Simulation summary

crystal	method	VBO (ZnGa₂O₄ − Ba₂PbO₄) [eV]	CBO (ZnGa₂O₄ − Ba₂PbO₄) [eV]
ZnGa₂O₄(100)/Ba₂PbO₄(001) heterojunction	r²SCAN+rVV10 with HSE06 band edges	-2.41	-0.40